Simulation summary

With r2SCAN+rVV10, we obtain for a film of cubic La2Sn2O7 (100) on cubic KF (100) an interfacial dipole energy of 1.28 eV.